Computed values

Formula & Space group & Method & Orientationally averaged effective hole mass (harmonic average) [m₀] & Hill-averaged shear modulus G$_H$ [GPa] & Hill-averaged Young's modulus [GPa] & Stiffness matrix element C11 [GPa] & Stiffness matrix element C12 [GPa] \\
\hline
BaTiN2 & P4/nmm & GAM & 0.835 & 46.72 & 120.0 & 168.0 & 111.9 \\